Within r2SCAN+U, Ag₂Mn₃P₄O₁₄ in P1̄ is found to have an energy above hull of 0.0 meV/atom and a density of 4.42 g/cm³.
Cd₂Rb₃F₇ in I4/mmm was studied in r2SCAN, where its energy above hull equals 0.0 meV/atom, its cohesive energy equals 3.62 eV/atom and its density equals 4.62 g/cm³.
UAc₂Ba₃As₆ in C2/m was studied in r2SCAN+rVV10, where its energy above hull equals 49 meV/atom, its cohesive energy equals 4.62 eV/atom, its density equals 6.58 g/cm³ and its formation energy with spin-orbit coupling equals -1.416 eV/atom.
Within r2SCAN+U, CuTeF₆ in Cc is found to have an energy above hull of 65 meV/atom, a density of 4.41 g/cm³ and a formation energy with spin-orbit coupling of -2.034 eV/atom.
TcKRb₂O₄ in I4̄ was studied in r2SCAN, where its energy above hull equals 21 meV/atom, its cohesive energy equals 4.19 eV/atom and its density equals 3.84 g/cm³.
Within r2SCAN, MoPaY₂O₈ in Cmmm is found to have an energy above hull of 147 meV/atom, a cohesive energy of 6.91 eV/atom, a density of 6.23 g/cm³ and a formation energy with spin-orbit coupling of -3.340 eV/atom.
Within r2SCAN+rVV10, InCaRbCl₆ in P3̄1c is found to have an energy above hull of 23 meV/atom, a cohesive energy of 3.62 eV/atom and a density of 2.66 g/cm³.
La6NiTe5 in C2/m was studied in r2SCAN+rVV10, where its energy above hull equals 17 meV/atom, its cohesive energy equals 5.13 eV/atom, its density equals 6.47 g/cm³ and its formation energy with spin-orbit coupling equals -1.556 eV/atom.
Within r2SCAN+rVV10, ordered Mg₀.₇₅Cd₀.₂₅Te in P4̄m2 is found to have an energy above hull of 2 meV/atom, a cohesive energy of 3.00 eV/atom, a density of 4.29 g/cm³ and a formation energy with spin-orbit coupling of -0.890 eV/atom.
Li₂FeVP₂O₈ in P2₁/m was studied in r2SCAN+U, where its energy above hull equals 7 meV/atom and its density equals 3.54 g/cm³.
SnAu₂Rb₂S₄ in P1̄ was studied in r2SCAN+rVV10, where its energy above hull equals 0.0 meV/atom, its cohesive energy equals 3.58 eV/atom, its density equals 5.31 g/cm³ and its formation energy with spin-orbit coupling equals -0.787 eV/atom.
AgAsOF₄ in P2₁/c was studied in r2SCAN, where its energy above hull equals 0.0 meV/atom, its cohesive energy equals 3.55 eV/atom and its density equals 5.00 g/cm³.
BaLi₄As₂ in R3̄m was studied in r2SCAN, where its energy above hull equals 0.0 meV/atom, its cohesive energy equals 3.00 eV/atom and its density equals 3.61 g/cm³.
Within r2SCAN+rVV10, Dy₃CeCs₃Se₈ in R3̄m (remark: 4f levels left out) is found to have an energy above hull of 18 meV/atom and a density of 5.43 g/cm³.
In₃ScS₆ in P2₁/m was studied in r2SCAN, where its energy above hull equals 85 meV/atom, its cohesive energy equals 3.93 eV/atom and its density equals 4.60 g/cm³.
Within r2SCAN+U, CaMo₃B₄O₁₂ in C2 is found to have an energy above hull of 58 meV/atom and a density of 4.27 g/cm³.
Rh2SeSCl2 in Cm was studied in r2SCAN+rVV10, where its energy above hull equals 21 meV/atom, its cohesive energy equals 4.10 eV/atom and its density equals 5.35 g/cm³.
Within r2SCAN+U, NpIn₂HgBr₆ in R3 is found to have an energy above hull of 144 meV/atom and a density of 4.58 g/cm³.
As measured, Mg0.5Fe0.5Ti2O5 (alloy, pseudobrookite, Cmcm) has a density of 3.904 g/cm³ (X-ray). Ti₄FeMgO₁₀ in Amm2 was studied in r2SCAN+U, where its energy above hull equals 1 meV/atom and its density equals 3.89 g/cm³.
GaIn₂YI₆ in R3 was studied in r2SCAN+rVV10, where its energy above hull equals 81 meV/atom, its cohesive energy equals 3.00 eV/atom, its density equals 4.53 g/cm³ and its formation energy with spin-orbit coupling equals -0.843 eV/atom.
PuLa₃O₈ in Cmcm was studied in r2SCAN+U, where its energy above hull equals 31 meV/atom and its density equals 7.36 g/cm³.
sodalite-type Na₄Ga₃Ge₃O₁₂BH₄ was studied in r2SCAN, where its energy above hull equals 78 meV/atom, its cohesive energy equals 4.40 eV/atom and its density equals 3.20 g/cm³.
Within r2SCAN+U, Ba3Mn2ZrO9 in P63/mmc is found to have an energy above hull of 1 meV/atom and a density of 6.27 g/cm³.
K₂CaCr₂O₈·2H₂O in P1̄ was studied in r2SCAN, where its energy above hull equals 0.0 meV/atom, its cohesive energy equals 4.48 eV/atom and its density equals 2.53 g/cm³.